Calculated properties

La<sub>2</sub>AlRuSe<sub>6</sub> (P4/mmm)
functional: DFT-LDA
cell volume V (Z = 1): 224.7 Å³

ZrNi<sub>2</sub>Si<sub>2</sub> (I4/mmm)
functional: SevenNet-l3i5 (machine-learned potential)
cell volume V: 138.1 Å³
number of formula units Z: 2

Hg<sub>2</sub>Cd<sub>6</sub>S<sub>7</sub>Se (P3m1)
functional: GGA-PBEsol
cell volume V: 406.5 Å³
number of formula units Z: 1

BeAl<sub>2</sub>VO<sub>6</sub> (P2<sub>1</sub>2<sub>1</sub>2<sub>1</sub>)
functional: r2SCAN+U
cell volume V (Z = 4): 346.0 Å³
volume per atom: 8.650 Å³

HgBe<sub>3</sub>Te<sub>4</sub> (I-42m)
functional: HSE
cell volume V: 401.3 Å³
number of formula units Z: 2
volume per atom: 25.08 Å³

OsSbS (P2<sub>1</sub>/c)
functional: r²SCAN
cell volume V (Z = 4): 224.1 Å³

Cs2KGaOS2 (P21/c)
functional: r²SCAN
cell volume V: 809.5 Å³
number of formula units Z: 4

NbIr<sub>3</sub> (P6<sub>3</sub>/mmc)
functional: MACE-MPA-0 (machine-learned potential)
cell volume V: 120.8 Å³
number of atoms in the cell: 8

RbCuCdS<sub>2</sub> (Cmme)
functional: r2SCAN+rVV10
cell volume V: 494.0 Å³
number of formula units Z: 4
volume per atom: 24.70 Å³

ZrSn<sub>4</sub>S<sub>10</sub> (P-3m1)
functional: vdW-DF
cell volume V: 383.4 Å³
number of atoms in the cell: 15

K<sub>3</sub>Ra<sub>2</sub>UO<sub>6</sub> (C2/m)
functional: r2SCAN+U
cell volume V: 485.3 Å³
number of atoms in the cell: 24

Cs2KMoBrF5 (I4mm)
functional: GGA-PBEsol
cell volume V: 466.1 Å³
number of formula units Z: 2

cadmium monoxide (P6<sub>3</sub>/mmc)
functional: r2SCAN+rVV10
cell volume V: 60.60 Å³
number of formula units Z: 2
volume per atom: 15.15 Å³

Zr<sub>2</sub>TiSiO<sub>8</sub> (Cmm2)
functional: MACE-MPA-0 (machine-learned potential)
cell volume V (24 atoms): 268.2 Å³
volume per atom: 11.17 Å³

NaZn2AlTe4 (I-42m)
functional: GGA-PBEsol
cell volume V: 490.9 Å³
number of formula units Z: 2

Ag2Rh5 (I4/mmm)
functional: HSE
cell volume V: 204.5 Å³
number of atoms in the cell: 14